Calculated properties

ScMoNi₆ (No. 25) | r2SCAN | main component Vzz of the EFG tensor at Sc: 0.45 ×10²¹ V/m² | Sc-site field-gradient asymmetry parameter: 0.83 | Sc quadrupolar coupling constant CQ (absolute value): 2.38 MHz | highest nuclear quadrupole resonance frequency of scandium: 0.473 MHz | main component Vzz of the EFG tensor at Mo: 3.11 ×10²¹ V/m² | Mo-site field-gradient asymmetry parameter: 0.49
Fe₃Ni₂Pd (No. 65) | r2SCAN | saturation magnetisation μ_0M_s: 1.70 T | DOS spin polarization at EF: -51 %
Sr₂CaAg (No. 63) | r2SCAN | cohesion energy: 2.28 eV per atom | crystallographic density Dx: 3.36 g/cc
Ba₂Ti₂O₅ (No. 47) | r2SCAN+U | daylight transmission at 10 nm thickness: 86 % | width of the hyperbolic frequency range: 0.23 eV | mean ε2 over 800–2500 nm (interband only, no Drude term): 2.4
FeZn₅ (No. 65) | r2SCAN | elastic modulus c44: 77.3 GPa | elastic modulus c55: 68.4 GPa | elastic modulus c66: 74.8 GPa
RuSb₂O₆ (No. 136) | r2SCAN | nearest-neighbour bond length d(Sb–O): 2.02 Å | nearest-neighbour bond length d(Ru–O): 2.06 Å
Pd₅PtAg₂ (No. 10) | PBEsol | electronic DOS in a window of about ±0.4 eV centered on the Fermi energy: 1.245 states/eV per atom | GH: 57.38 GPa | Hill-averaged Young's modulus: 156.4 GPa | highest Γ-point phonon frequency of the simulation cell: 223.7 1/cm | mixing enthalpy with respect to R3̄m Pt₃Ag and R3̄m Pd₃Ag: -12.45 meV per atom | Poisson's ratio νH in the Hill approximation: 0.363
HfTiNi2 (P21/m) | r2SCAN | Bader volume averaged over Hf sites: 14.2 Å3 | Bader volume averaged over Ti sites: 10.4 Å3 | Bader volume averaged over Ni sites: 17.2 Å3
TiPd₈Cu₂ (No. 12) | r2SCAN | volume per atom: 14 Å3/atom
LaCu₂Al₃ (No. 191), neutral point defect v_La, relative to the pure elements, supercell of 72 atoms | r2SCAN (remark: doubtful) | E_form: 4.2 eV
V2NiPt8 (Immm) | r2SCAN | mean atomic spin moment of nickel including its induced spin density: 0.66 μB
Fe₅CoNi₄ (No. 123), (110) surface plane, t_film = 5.2 Å | PBEsol | electronic DOS in a window of about ±0.2 eV centered on the Fermi energy: 0.986 states/eV per atom | maximum site-projected spin moment: 2.949 μB
Ti2IrSi2 (P4/mbm) | SevenNet-0 (machine-learned potential) (remark: without LO-TO splitting) | highest-frequency Γ mode without LO–TO splitting: 408 1/cm
Pu₄ZrO₁₀ (No. 166) | r2SCAN+U | theoretical band-gap energy: 1.1 eV
AlCoSe₃ (No. 36) | PBEsol | volume per atom: 18 Å3/atom
ScNi₉Sb₂ (No. 123) | r2SCAN | total DOS at the Fermi energy calculated with SOC: 0.37 per eV per atom